Calculated properties

tetragonal TiAu2 in #139 by PBEsol -> cell volume V (Z = 2) 98.66 Å³
orthorhombic La2Pt3In3 in #38 by r2SCAN -> cell volume (Z = 2) 373.8 Å³
orthorhombic KNa2PO4 in #33 by PBEsol -> unit cell volume 449.0 Å³, number of atoms in the cell 32, volume per atom 14.03 Å³
B1 SrTe by r2SCAN+rVV10 -> unit-cell volume (Z = 4) 296.2 Å³
Nb2Fe3Sn2 in R3m by BEEF-vdW -> unit-cell volume (hexagonal axes, Z = 3) 334.4 Å³
Ge3HfTi2O9 in P4mm by PBE -> unit cell volume 202.4 Å³, number of formula units Z 1, volume per atom 13.50 Å³
tetragonal Sc2TaTi3Fe6 in #107 by PBEsol -> volume of the conventional unit cell 318.8 Å³, number of atoms in the cell 24
Ti5Al in Cmmm by PBEsol -> volume of the conventional unit cell 196.0 Å³, number of atoms in the cell 12, volume per atom 16.33 Å³